First-principles data

DFT-r2SCAN gives TlYS2 [R-3m] a conventional cell volume (hexagonal axes) of 314.8 Å³, a number of atoms in the cell of 12 and a volume per atom of 26.23 Å³.